First-principles data

| Compound | Symmetry | Case | Theory | Remark | Substitution energy [eV] |
|---|---|---|---|---|---|
| CoSiZr | P4/nmm, #129 | As-on-Si substitution, site fraction 1/8 | HSE06 | - | -0.30 |
| Ga3In4Sb7 | R3, #146 | Se-on-Sb substitution (site 2 of 3), site fraction 1/14 | optB88-vdW | doubtful: it includes the strain energy of another functional's geometry | -0.61 |
| C4SiTi2W | P3m1, #156 | Cr-on-W substitution, site fraction 1/4 | GGA-PBEsol | - | -0.48 |
| cubic inverse perovskite Ca3GeO | - | Cl-on-Ge substitution, site fraction 1/8 | SevenNet-0+D3(BJ) (machine-learned potential) | - | -0.87 |
| CoSnTi | Pnma, #62 | Zn-on-Sn substitution, site fraction 1/8 | GGA-PBEsol | - | 1.01 |
| Mo4Nb3Ta | Pmmm, #47 | W-on-Mo substitution (next to 4 Nb and 4 Ta), site fraction 1/16 | MACE-MPA-0 (machine-learned potential) | - | 0.18 |
| orthorhombic ruthenium diboride | - | S-on-B substitution, site fraction 1/16 | r²SCAN | - | 2.95 |
| α-bismuth telluride | - | As-on-Te substitution (3-fold site), site fraction 1/21 | HSE06+D3(BJ) | - | 1.13 |
| Se4SnTi | P-3m1, #164 | Ga-on-Sn substitution, site fraction 1/8 | rVV10 | - | 0.17 |
| stannite CdCu2SnTe4 | - | Hg-on-Cd substitution, site fraction 1/4 | GGA-PBEsol | - | 0.40 |
| Ge3Y5 | P63/mcm, #193 | Pd-on-Ge substitution, site fraction 1/12 | r2SCAN+SOC | doubtful: it includes the strain energy of another functional's geometry | 1.16 |
| CoNi7Si2Ge2 | Pm | Al substituting for Ni (next to 1 Co, 1 Ge, 7 Ni and 4 Si), 1 in 14 | r2SCAN+rVV10 | - | 0.76 |